Calculated properties

Calculations on SrB₁₂H₁₂ in P31c, No. 159 with r²SCAN yield a refractive index for light polarized perpendicular to the c axis of 1.713 and a refractive index for light polarized along the c axis of 1.723. Calculations on Ti₂RuPdSb₂ in I4̄2d, No. 122 with r²SCAN yield a refractive index for light polarized perpendicular to the c axis of 4.377 and a refractive index for light polarized along the c axis of 4.393. Calculations on NaBe₂(BO₃)F₂ in C2, No. 5 with r²SCAN yield a n for E ∥ (θ = 66° from z, φ = 0° from x) of 1.401, a refractive index nb (E ∥ b) of 1.487 and a refractive index for light polarized along the c axis of 1.488. With r²SCAN, we obtain for PdB₂O₄ in I4̄2d, No. 122 a refractive index for light polarized perpendicular to the c axis of 2.060 and a refractive index for light polarized along the c axis of 1.999. With r²SCAN, we obtain for ScSnTaO₆ in P4₂nm, No. 102 a refractive index for light polarized perpendicular to the c axis of 2.087 and a refractive index for light polarized along the c axis of 2.209. With r²SCAN, we obtain for TeF₄ in P2₁2₁2₁, No. 19 a n (E ∥ a) of 1.580, a refractive index nb (E ∥ b) of 1.706 and a refractive index for light polarized along the c axis of 1.642. With r²SCAN, we obtain for Cu₂GaBSe₄ in I4̄, No. 82 a refractive index for light polarized perpendicular to the c axis of 2.998 and a refractive index for light polarized along the c axis of 3.011. Calculations on Cu2InBS4 in I-4 with r²SCAN yield a refractive index for light polarized perpendicular to the c axis of 2.772 and a refractive index for light polarized along the c axis of 2.793. Calculations on Cu3VSe2S2 in Cmm2 with r²SCAN yield a n (E ∥ a) of 2.728, a refractive index nb (E ∥ b) of 2.692 and a refractive index for light polarized along the c axis of 2.689. Calculations on Sr₆Nb₂O₁₁ in P1, No. 1 with r²SCAN yield a n for E ∥ (θ = 85° from z, φ = −36° from x) of 1.923, a n for E ∥ (θ = 50° from z, φ = 58° from x) of 1.943 and a n for E ∥ (θ = 40° from z, φ = −132° from x) of 1.945. Calculations on ZnTiAs₂O₆ in Cm, No. 8 with r²SCAN yield a n for E ∥ (θ = 10° from z, φ = 180° from x) of 1.931, a n for E ∥ (θ = 80° from z, φ = 0° from x) of 2.094 and a refractive index nb (E ∥ b) of 2.149. Calculations on CdAlSbSe in R3m, No. 160 with r2SCAN and r2SCAN+rVV10 yield a refractive index for light polarized perpendicular to the c axis of 2.850 and a refractive index for light polarized along the c axis of 2.864. With r²SCAN, we obtain for CaTa₄O₁₁ in P6₃22, No. 182 a refractive index for light polarized perpendicular to the c axis of 2.158 and a refractive index for light polarized along the c axis of 2.215. With r²SCAN, we obtain for Cd₄BeSe₅ in I4̄, No. 82 a refractive index for light polarized perpendicular to the c axis of 2.520 and a refractive index for light polarized along the c axis of 2.531. With r²SCAN, we obtain for HgCd₃Te₄ in I4̄2m, No. 121 a refractive index for light polarized perpendicular to the c axis of 2.952 and a refractive index for light polarized along the c axis of 2.947. With r²SCAN, we obtain for Mg₅Te₄S in P3m1, No. 156 a refractive index for light polarized perpendicular to the c axis of 2.183 and a refractive index for light polarized along the c axis of 2.206.